Q: What does r²SCAN give for the (010) surface of HfZr5C6 (space group C2/m) (ending in Zr2C2 over HfZrC2)?
A: The tensile surface stress averaged over directions is 1.5 N/m.

Q: What does r²SCAN give for D022 TaPd3 (space group I4/mmm)?
A: The density is 13.68 g/cm³, the energy above competing phases is -53 meV/atom, the cohesive energy is 5.55 eV/atom and the states at Fermi level is 0.33 per eV per atom.

Task: estimate the r²SCAN result for orthorhombic CrNiRuRh (space group Pmmm).
Answer: shear modulus 117 GPa, Young's modulus 293 GPa, Poisson ratio 0.25, density 10.1 g/cm³, hydrostatic bulk modulus 195 GPa and universal anisotropy index 0.57

Q: What does vdW-DF3-opt2 give for monoclinic Au3Ni4In2 (space group C2/m)?
A: The volume is 15 Å³ per atom.

Q: What does r²SCAN give for hexagonal Na3Li2Fe3Zr4O15 (space group P-62m)?
A: The net magnetic moment is 0.0 μB per atom.

Task: estimate the r2SCAN+U result for tetragonal vanadium dioxide (space group I4/m).
Answer: nearest neighbours (V–O) 1.77 Å

Q: What does r²SCAN give for monoclinic Ca2ScHfO6 (space group P21/c)?
A: The plasma frequency is 1.21 eV, the rms Fermi velocity is 0.95 ×10⁵ m/s, the resistivity times mean free path is 35.3 ×10⁻¹⁶ Ω m², the lowest plasma frequency is 0.94 eV, the highest plasma frequency is 1.51 eV and the resistivity times mean free path along best axis is 23.3 ×10⁻¹⁶ Ω m².

Task: estimate the r²SCAN result for monoclinic Au4In2Si (space group P21/m).
Answer: field gradient Vzz (Si) 1.87 ×10²¹ V/m² and field gradient's asymmetry (Si) 0.23

Task: estimate the r²SCAN result for tetragonal Ca2Cu4GeSi3 (space group P-4m2).
Answer: states at the Fermi level per eV per atom of its element (Ca 3d) 0.27, states at the Fermi level per eV per atom of its element (Cu 3d) 0.13, states at the Fermi level per eV per atom of its element (Ge 4s) 0.082, states at the Fermi level per eV per atom of its element (Ge 4p) 0.30 and states at the Fermi level per eV per atom of its element (Si 3p) 0.48

Q: What does r2SCAN+rVV10 give for C22H22MnN8O6S2 (space group P-1)?
A: The site moments (Mn) is 4.24 μB.

Q: What does r²SCAN give for triclinic Li5Nb6O18 (space group P1)?
A: The elastic constant (C11) is 172 GPa, the elastic constant (C12) is 70.8 GPa, the elastic constant (C13) is 75.5 GPa, the elastic constant (C22) is 178 GPa, the elastic constant (C23) is 60.4 GPa and the elastic constant (C33) is 199 GPa.

Q: What does PBEsol give for monoclinic V4Te3Se5 (space group Pm)?
A: The volume is 20 Å³ per atom.

Task: estimate the LAK result for cubic In4As3Bi (space group P-43m).
Answer: formation energy -0.3 eV per atom

Task: estimate the r²SCAN result for orthorhombic Hf3AuC (space group Cmcm).
Answer: mean Bader basin volume (Hf) 14.8 Å³, mean Bader basin volume (Au) 28.1 Å³ and mean Bader basin volume (C) 14.5 Å³

Q: What does r²SCAN give for monoclinic Ge2TeS2 (space group Cc) (remark: signs depend on the cell's orientation)?
A: The second-harmonic coefficient (d12) is -117 pm/V, the second-harmonic coefficient (d11) is -22.8 pm/V, the second-harmonic coefficient (d13) is 19.3 pm/V, the second-harmonic coefficient (d31) is 16.3 pm/V, the second-harmonic coefficient (d32) is 10.8 pm/V and the second-harmonic coefficient (d33) is 1.14 pm/V.

Task: estimate the HSE06 result for interstitial Ag (Ag_{i}) in melt-quenched amorphous tin-oxygen (33.3 at.% Sn and 66.7 at.% O) (mean over sites) (remark: this method missed its lab check; a learned potential made the glass; often inside a band).
Answer: vertical level above valence band (charge +2 to +3) -0.52 eV, vertical level below conduction band (charge +2 to +3) 2.83 eV, vertical level above valence band (charge +2 to +1) 2.35 eV and vertical level below conduction band (charge +2 to +1) -0.04 eV

Q: What does r2SCAN+rVV10 with HSE06 band edges give for N substituting for Se (N_{Se}) in cubic Hg3Se2Cl2 (space group I213)?
A: The emission width at 300 K (hole capture at charge -1) is 0.51 eV.

Task: estimate the r2SCAN+SOC result for p-type transport in trigonal barium metatantalate (space group P-31m).
Answer: highest power factor over relaxation time (with a coefficient of at least 100 microvolt per K, 300 K) 4.4 ×10¹⁰ W/(m K² s)

Task: estimate the r²SCAN result for the (110) surface of tetragonal Er5Au2Bi (space group I4/mcm) (terminated by a half layer of Er, with Er2Bi2 beneath and, on the other side, terminated by a half layer of Er, with Au beneath).
Answer: mean surface energy 1.21 J/m² and mean tensile surface stress averaged over directions 0.9 N/m

Q: What does r²SCAN give for MAX-phase niobium gallium carbide?
A: The nearest neighbours (Nb–C) is 2.18 Å and the nearest neighbours (Nb–Ga) is 2.83 Å.

Q: What does TPSSh give for trigonal GeAs4STe6 (space group P-3m1)?
A: The calculated smallest direct gap is 0.650 eV.

Task: estimate the r²SCAN result for orthorhombic LaRu2GeC (space group Cmcm).
Answer: mean Bader basin volume (La) 19.6 Å³, mean Bader basin volume (Ru) 17.7 Å³, mean Bader basin volume (Ge) 16.2 Å³ and mean Bader basin volume (C) 12.0 Å³

Task: estimate the r²SCAN result for trigonal GaSnTaO6 (space group P-31c).
Answer: bulk modulus 217 GPa

Task: estimate the r2SCAN+rVV10 result for tetragonal AgGe2Te4 (space group P-42m).
Answer: resistivity times mean free path along worst axis 31.6 ×10⁻¹⁶ Ω m²

Task: estimate the HSEsol result for orthorhombic BaCaMg4As4 (space group Cmme).
Answer: calculated band gap 1.0 eV

Task: estimate the r2SCAN+rVV10 result for Tl3VO4 (space group P63).
Answer: volume 20 Å³ per atom

Q: What does r2SCAN+rVV10 give for monoclinic NiCrTe2 (space group P21/c)?
A: The resistivity times mean free path along worst axis is 185 ×10⁻¹⁶ Ω m².

Q: What does r2SCAN+U give for monoclinic SrCuCoF6 (space group C2)?
A: The elastic constant (C11) is 103 GPa, the elastic constant (C12) is 52.7 GPa, the elastic constant (C13) is 57.5 GPa, the elastic constant (C22) is 113 GPa, the elastic constant (C23) is 55.2 GPa and the elastic constant (C33) is 81.4 GPa.

Q: What does r²SCAN give for tetragonal Ca2PdZn3Ge4 (space group P-4m2)?
A: The permittivity at 633 nm (ε1) is 0.39 and the permittivity at 633 nm (ε2) is 14.

Q: What does r2SCAN+rVV10 give for rhombohedral BaCaTe2 (space group R-3m)?
A: The volume is 37 Å³ per atom.

Q: What does r2SCAN+rVV10 give for the (11-20) surface of rhombohedral Ge4Te3Se (space group R3m) (terminated by a half layer of Te, with Ge beneath, from the bulk band edges)?
A: The surface electron affinity is 4.2 eV.

Q: What does r2SCAN+rVV10 give for P63/mmc Sr(0001) on I-42m Cu2HgGeS4(110)?
A: The shortest distance across is 2.80 Å and the interface dipole is -2.88 eV.